With r2SCAN, we obtain for Pa2AlMnO8 (C2/m) an absolute value of eQV_zz/h at the aluminum nucleus of 20.2 MHz and a position of the highest-frequency peak in the aluminum NQR spectrum of 6.05 MHz.